First-principles data

Calculations on κ-aluminum(III) oxide with r2SCAN meta-GGA yield a 44 component of the elastic stiffness tensor in Voigt notation of 113 GPa, a 55 component of the elastic stiffness tensor in Voigt notation of 90.4 GPa and a 66 component of the elastic stiffness tensor in Voigt notation of 141 GPa.
Calculations on C<sub>8</sub>H<sub>22</sub>N<sub>8</sub>NiO<sub>10</sub> in P-1, #2 with r2SCAN+rVV10 yield a volume magnetization μ<sub>0M</sub> of 0.060 T.